{"formula": "TiGeTe6", "sg": "C2/m, No. 12", "xc": "r²SCAN+rVV10", "computed minimum direct band gap [eV]": 0.51, "computed band gap with SOC [eV]": 0.33}
{"formula": "Sn(AsO4)F", "sg": "Pnma, No. 62", "xc": "HSE06 hybrid DFT", "computed minimum direct band gap [eV]": 4.16, "computed band gap with SOC [eV]": 4.16, "computed smallest same-k valence-to-conduction gap with SOC [eV]": 4.16}
{"formula": "Mn3Se2S2", "sg": "P-1, No. 2", "xc": "HSE06 hybrid DFT", "computed minimum direct band gap [eV]": 0.45}
{"formula": "C14H16AlNS2", "sg": "P-1, No. 2", "xc": "HSE06 hybrid DFT", "computed minimum direct band gap [eV]": 3.45, "computed band gap with SOC [eV]": 3.45}
{"formula": "Er2CdS4", "sg": "Fd-3m", "expt.": "band gap = 1.8 eV (spinel)", "xc": "HSE06 hybrid DFT", "remark": "4f levels left out", "computed minimum direct band gap [eV]": 2.10}
{"formula": "(H3O)2KV3(HF)6F18", "sg": "R-3", "xc": "HSE06 hybrid DFT", "computed minimum direct band gap [eV]": 5.23, "crystal density [g cm⁻³]": 1.89, "decomposition energy (negative if stable) [meV/atom]": 10}
{"formula": "C32H24N2O2", "sg": "P-1, No. 2", "xc": "HSE06 hybrid DFT", "computed minimum direct band gap [eV]": 3.24, "computed band gap with SOC [eV]": 3.21}
{"formula": "C16H14", "sg": "C2/c, No. 15", "xc": "HSE06 hybrid DFT", "computed minimum direct band gap [eV]": 6.24, "computed band gap with SOC [eV]": 6.17}
{"formula": "Co2InSnO6", "sg": "R3", "xc": "HSE06 hybrid DFT", "computed minimum direct band gap [eV]": 3.45, "computed band gap with SOC [eV]": 3.21}
{"formula": "AuAl5S8", "sg": "F-43m, No. 216", "xc": "r2SCAN meta-GGA", "computed minimum direct band gap [eV]": 1.74, "computed band gap with SOC [eV]": 1.59}
{"formula": "YSe3", "sg": "C2, No. 5", "xc": "r²SCAN+rVV10", "computed minimum direct band gap [eV]": 1.28}
{"formula": "BiPaV2O8", "sg": "I-4m2", "xc": "HSE06 hybrid DFT", "computed minimum direct band gap [eV]": 1.10}
{"formula": "AgAlSi2O6", "sg": "C2/c, No. 15", "xc": "HSE06 hybrid DFT", "computed minimum direct band gap [eV]": 4.49, "computed band gap with SOC [eV]": 4.15}
{"formula": "Sr3Si2As4", "sg": "C2/c", "xc": "r²SCAN+rVV10", "computed minimum direct band gap [eV]": 1.17}
{"formula": "C2H6FeO6", "sg": "P2_1/c, No. 14", "xc": "HSE06 hybrid DFT", "computed minimum direct band gap [eV]": 3.60}
{"formula": "Rb6NiSi2O8", "sg": "P-1, No. 2", "xc": "HSE06 hybrid DFT", "computed minimum direct band gap [eV]": 4.37, "computed band gap with SOC [eV]": 4.34}
{"formula": "C9H21CuIN3", "sg": "P-1, No. 2", "xc": "HSE06 hybrid DFT", "computed minimum direct band gap [eV]": 4.23, "computed band gap with SOC [eV]": 4.17, "computed smallest same-k valence-to-conduction gap with SOC [eV]": 4.20}
{"formula": "Na2CdGe2S6", "sg": "Cc, No. 9", "case": "geometry: r2SCAN", "xc": "CAM-B3LYP", "computed minimum direct band gap [eV]": 6.14}
{"formula": "Ca2NiC4", "sg": "Ibam, No. 72", "xc": "HSE06 hybrid DFT", "computed minimum direct band gap [eV]": 0.67, "computed band gap with SOC [eV]": 0.64, "computed smallest same-k valence-to-conduction gap with SOC [eV]": 0.67}
{"formula": "(NH4)2NaAlF6", "sg": "Fm-3m, No. 225", "xc": "HSE06 hybrid DFT", "computed minimum direct band gap [eV]": 9.07, "computed band gap with SOC [eV]": 9.06}
{"formula": "BaCaB2O5", "sg": "P2_1/c, No. 14", "xc": "HSE06 hybrid DFT", "computed minimum direct band gap [eV]": 6.27, "computed band gap with SOC [eV]": 6.27}
{"formula": "C10H8FeN4O2", "sg": "P-1, No. 2", "xc": "HSE06 hybrid DFT", "computed minimum direct band gap [eV]": 2.63, "computed band gap with SOC [eV]": 2.58}
{"formula": "K2Na2IrO4", "sg": "P2_1/c, No. 14", "xc": "HSE06 hybrid DFT", "computed minimum direct band gap [eV]": 2.56}
{"formula": "BiAuS2", "sg": "Cm", "xc": "HSE06 hybrid DFT", "computed minimum direct band gap [eV]": 1.72, "computed band gap with SOC [eV]": 1.07, "computed smallest same-k valence-to-conduction gap with SOC [eV]": 1.20}